Computed values

Q: What does r2SCAN give for PbBAsO5 [P3_1]?
A: The Pb-projected ⟨ωph⟩ is 68 1/cm, the B-projected ⟨ωph⟩ is 802 1/cm, the As-projected ⟨ωph⟩ is 328 1/cm and the O-projected ⟨ωph⟩ is 482 1/cm.

Task: estimate the r2SCAN result for Ag5Al2F12 [C2/m].
Answer: Ag-projected ⟨ωph⟩ 95 1/cm, Al-projected ⟨ωph⟩ 439 1/cm and F-projected ⟨ωph⟩ 289 1/cm

Q: What does r2SCAN+rVV10 give for BaMgTe2 [Pnma]?
A: The Ba-projected ⟨ωph⟩ is 79 1/cm, the Mg-projected ⟨ωph⟩ is 183 1/cm and the Te-projected ⟨ωph⟩ is 88 1/cm.

Q: What does r2SCAN+U give for scheelite-type UGeO4?
A: The U-projected ⟨ωph⟩ is 125 1/cm, the Ge-projected ⟨ωph⟩ is 291 1/cm and the O-projected ⟨ωph⟩ is 440 1/cm.

Task: estimate the r2SCAN+rVV10 result for hexagonal LaBr3.
Answer: La-projected ⟨ωph⟩ 104 1/cm and Br-projected ⟨ωph⟩ 110 1/cm

Q: What does r2SCAN+rVV10 give for Sr3In2As4 [Pnnm]?
A: The Sr-projected ⟨ωph⟩ is 111 1/cm, the In-projected ⟨ωph⟩ is 117 1/cm and the As-projected ⟨ωph⟩ is 144 1/cm.

Task: estimate the r2SCAN+rVV10 result for LaBiS3 [P2_1/m].
Answer: La-projected ⟨ωph⟩ 108 1/cm, Bi-projected ⟨ωph⟩ 78 1/cm and S-projected ⟨ωph⟩ 204 1/cm

Q: What does r2SCAN+rVV10 give for BaAu2VSe4 [I222]?
A: The average phonon frequency is 124 1/cm, the θD (from mean phonon frequency) is 238 K, the width of the largest phonon bandgap is 59 1/cm, the ZPE is 23.1 meV per atom and the specific heat at constant volume at 298 K is 0.212 kJ/(kg K).

Q: What does r2SCAN+rVV10 give for BaAuS6 [P-1]?
A: The Ba-projected ⟨ωph⟩ is 77 1/cm, the Au-projected ⟨ωph⟩ is 100 1/cm and the S-projected ⟨ωph⟩ is 233 1/cm.

Task: estimate the r2SCAN+rVV10 result for VTe [P4/nmm].
Answer: average phonon frequency 170 1/cm, θD (from mean phonon frequency) 326 K, width of the largest phonon bandgap 0 1/cm, ZPE 31.6 meV per atom and specific heat at constant volume at 298 K 0.261 kJ/(kg K)

Q: What does r2SCAN give for Ho(SeO3)Cl [Pnma]?
A: The Ho-projected ⟨ωph⟩ is 132 1/cm, the Se-projected ⟨ωph⟩ is 259 1/cm, the Cl-projected ⟨ωph⟩ is 146 1/cm and the O-projected ⟨ωph⟩ is 434 1/cm.

Q: What does r2SCAN+U give for BaNiAtO6 [C2]?
A: The Ba-projected ⟨ωph⟩ is 92 1/cm, the Ni-projected ⟨ωph⟩ is 288 1/cm, the At-projected ⟨ωph⟩ is 179 1/cm and the O-projected ⟨ωph⟩ is 412 1/cm.

Task: estimate the r2SCAN result for CeB2C [R-3m].
Answer: Ce-projected ⟨ωph⟩ 138 1/cm, B-projected ⟨ωph⟩ 599 1/cm and C-projected ⟨ωph⟩ 620 1/cm

Task: estimate the r2SCAN result for RbF [Pm-3m].
Answer: Rb-projected ⟨ωph⟩ 91 1/cm and F-projected ⟨ωph⟩ 168 1/cm

Q: What does r2SCAN give for Ba2Gd(CO3)2F3 [Pbcn]?
A: The Ba-projected ⟨ωph⟩ is 104 1/cm, the Gd-projected ⟨ωph⟩ is 140 1/cm, the C-projected ⟨ωph⟩ is 1009 1/cm, the O-projected ⟨ωph⟩ is 502 1/cm and the F-projected ⟨ωph⟩ is 241 1/cm.

Task: estimate the r2SCAN result for Ba2Bi2O7 [Imma].
Answer: Ba-projected ⟨ωph⟩ 99 1/cm, Bi-projected ⟨ωph⟩ 151 1/cm and O-projected ⟨ωph⟩ 360 1/cm

Q: What does r2SCAN+rVV10 give for MnTe [F-43m]?
A: The Mn-projected ⟨ωph⟩ is 155 1/cm and the Te-projected ⟨ωph⟩ is 100 1/cm.

Q: What does r2SCAN+rVV10 give for CuScTe2 [C2/m]?
A: The Cu-projected ⟨ωph⟩ is 119 1/cm, the Sc-projected ⟨ωph⟩ is 176 1/cm and the Te-projected ⟨ωph⟩ is 111 1/cm.